Calculated properties

ordered Si0.5Ge0.25Sn0.25 in R3m, No. 160 | PBE | unit cell volume (hexagonal axes): 297.5 Å³ | number of atoms in the cell: 12
Co3Ir in Pm-3m, No. 221 | PBEsol | unit-cell volume (4 atoms): 44.74 Å³
Sc4MgZnO8 in F-43m | MACE-MPA-0 (machine-learned potential) | cell volume: 686.0 Å³ | number of formula units Z: 4
Cs2Y2OF6 in Immm, No. 71 | HSE06 | unit cell volume (44 atoms): 920.5 Å³ | volume per atom: 20.92 Å³
InAl4P5 in I-4m2, No. 119 | MACE-MPA-0 (machine-learned potential) | volume of the conventional unit cell: 435.6 Å³ | number of formula units Z: 2 | volume per atom: 21.78 Å³
Si3GeO8 in I-42m | rev-vdW-DF2 | volume of the unit cell (24 atoms): 263.3 Å³
La4Sc4BO10 in C2/m, No. 12 | r2SCAN | volume of the conventional unit cell: 542.6 Å³ | number of formula units Z: 2
Ba2Au2In in Immm, No. 71 | PET-MAD-S 1.6 (machine-learned potential) | unit-cell volume (10 atoms): 308.6 Å³
Cd3Zn2SeTe4 in R3m, No. 160 | LDA | volume of the unit cell (hexagonal axes): 873.6 Å³ | number of formula units Z: 3 | volume per atom: 29.12 Å³
Ta8VGa2 in C2/m, No. 12 | r2SCAN | cell volume V (22 atoms): 376.0 Å³
Cu3Mn2O4F2 in P-1, No. 2 | r2SCAN+rVV10 | volume of the conventional unit cell (11 atoms): 122.3 Å³
Pd2Cu2Sn in I4mm | LDA | cell volume V (Z = 2): 142.6 Å³ | volume per atom: 14.26 Å³